Calculated properties

compound  space group  theory  remark  total spin moment [μB/formula unit]
triclinic Ba8Ca8Mo7PoF56  P1, no. 1  r2SCAN+U  the magnetic order is undecided  22.00
tetragonal HfNbRu2  P4/mmm, no. 123  r2SCAN meta-GGA  -  0.23
Heusler TiAlCo2  Fm-3m, no. 225  DFT (PBE)  doubtful  0.00
Na2BaH3Br  I4mm  r2SCAN meta-GGA  -  0.00
monoclinic Ru2CoNi2  C2/m, no. 12  HSEsol  doubtful: the cell isn't fully relaxed; another spin order may be lower  4.43
monoclinic Mn5Si2  C2/m, no. 12  r2SCAN meta-GGA  doubtful; another spin order may be lower  2.13
trigonal GaAl  P3m1, no. 156  r2SCAN+rVV10  -  0.00
tetragonal NiPd3  I4/mmm, no. 139  r2SCAN meta-GGA  -  1.94
CsCl-type NiGa  -  r2SCAN meta-GGA  -  0.00
stannite Cu2MgSnSe4  -  HSEsol  -  0.00
monoclinic K2AgAuS2  P2_1/c, no. 14  r2SCANh  -  0.00
tetragonal AgMn2GaTe4  I-42m, no. 121  HISS  -  0.00